Simulation summary

With HSE06 + spin-orbit coupling, we obtain for orthorhombic MgSrBaP₂ in Cmc2₁, orthorhombic a undoped carriers of each sign (900 K) of 1.3e+15 per cm³.